First-principles data

r²SCAN run on Hf₂IrAu [P4/mmm] finished: energy above hull = 115 meV/atom, cohesive energy = 6.52 eV/atom, states at Fermi level = 0.70 per eV per atom, unenhanced Sommerfeld coefficient = 6.56 mJ/(mol K²), density = 16.85 g/cm³, formation energy with spin-orbit coupling = -0.720 eV/atom
r²SCAN run on NbPt₁₂Al₃ [P4/mmm] finished: energy above hull = 2 meV/atom, cohesive energy = 6.07 eV/atom, states at Fermi level = 0.45 per eV per atom, unenhanced Sommerfeld coefficient = 17.1 mJ/(mol K²), density = 17.43 g/cm³, formation energy with spin-orbit coupling = -0.712 eV/atom
r²SCAN run on Sr₂ZnIn₈ [P4/mmm] finished: energy above hull = 92 meV/atom, cohesive energy = 2.49 eV/atom, states at Fermi level = 0.45 per eV per atom, unenhanced Sommerfeld coefficient = 11.8 mJ/(mol K²), density = 6.50 g/cm³
r²SCAN run on Pd₅Au₂Bi [I4/mmm] finished: energy above hull = 0.0 meV/atom, cohesive energy = 3.89 eV/atom, states at Fermi level = 0.51 per eV per atom, unenhanced Sommerfeld coefficient = 9.60 mJ/(mol K²), density = 14.16 g/cm³, formation energy with spin-orbit coupling = -0.164 eV/atom
r²SCAN run on AlB2-type ThNi₂ finished: energy above hull = 36 meV/atom, cohesive energy = 5.45 eV/atom, states at Fermi level = 1.08 per eV per atom, unenhanced Sommerfeld coefficient = 7.62 mJ/(mol K²), density = 10.68 g/cm³, formation energy with spin-orbit coupling = -0.391 eV/atom
r²SCAN run on Zr2Co3Si4 [Cmce] finished: energy above hull = 21 meV/atom, cohesive energy = 5.64 eV/atom, states at Fermi level = 0.46 per eV per atom, unenhanced Sommerfeld coefficient = 9.72 mJ/(mol K²), density = 6.55 g/cm³
r²SCAN run on LaMgAuSn [F4̄3m] finished: energy above hull = 140 meV/atom, cohesive energy = 3.73 eV/atom, states at Fermi level = 0.16 per eV per atom, unenhanced Sommerfeld coefficient = 1.52 mJ/(mol K²), density = 7.94 g/cm³, formation energy with spin-orbit coupling = -0.644 eV/atom
r²SCAN run on MoRu₃ [Pmm2] finished: energy above hull = 36 meV/atom, cohesive energy = 6.14 eV/atom, states at Fermi level = 0.91 per eV per atom, unenhanced Sommerfeld coefficient = 8.60 mJ/(mol K²), density = 11.85 g/cm³
r²SCAN run on Ba₂Ni₂Zn [Immm] finished: energy above hull = 99 meV/atom, cohesive energy = 2.98 eV/atom, states at Fermi level = 0.78 per eV per atom, unenhanced Sommerfeld coefficient = 9.20 mJ/(mol K²), density = 5.95 g/cm³
r²SCAN run on Sr₂CaPd₃Pt₆ [R3̄m] finished: energy above hull = 43 meV/atom, cohesive energy = 5.07 eV/atom, states at Fermi level = 0.66 per eV per atom, unenhanced Sommerfeld coefficient = 18.7 mJ/(mol K²), density = 12.44 g/cm³, formation energy with spin-orbit coupling = -0.708 eV/atom
r²SCAN run on Zr₄AsSe₅ [C2/m] finished: energy above hull = 33 meV/atom, cohesive energy = 5.33 eV/atom, states at Fermi level = 0.41 per eV per atom, unenhanced Sommerfeld coefficient = 9.8 mJ/(mol K²), density = 5.82 g/cm³
r²SCAN run on Y₄ZnIn₃ [P4/mmm] finished: energy above hull = 27 meV/atom, cohesive energy = 3.71 eV/atom, states at Fermi level = 0.49 per eV per atom, unenhanced Sommerfeld coefficient = 9.20 mJ/(mol K²), density = 6.25 g/cm³
r²SCAN run on AuZn₂ [Pnma] finished: energy above hull = 0.0 meV/atom, cohesive energy = 2.32 eV/atom, states at Fermi level = 0.25 per eV per atom, unenhanced Sommerfeld coefficient = 1.77 mJ/(mol K²), density = 11.72 g/cm³, formation energy with spin-orbit coupling = -0.213 eV/atom
r²SCAN run on CuAg₄Au₄ [I4/mmm] finished: energy above hull = 39 meV/atom, cohesive energy = 3.26 eV/atom, states at Fermi level = 0.27 per eV per atom, unenhanced Sommerfeld coefficient = 5.76 mJ/(mol K²), density = 14.1 g/cm³, formation energy with spin-orbit coupling = -0.031 eV/atom
r²SCAN run on Ca2Al2Ge3 [C2/m] finished: energy above hull = 41 meV/atom, cohesive energy = 3.80 eV/atom, states at Fermi level = 0.31 per eV per atom, unenhanced Sommerfeld coefficient = 5.11 mJ/(mol K²), density = 3.68 g/cm³
r²SCAN run on PtAuGe₃ [C2/m] finished: energy above hull = 68 meV/atom, cohesive energy = 4.28 eV/atom, states at Fermi level = 0.35 per eV per atom, unenhanced Sommerfeld coefficient = 4.15 mJ/(mol K²), density = 10.57 g/cm³, formation energy with spin-orbit coupling = -0.139 eV/atom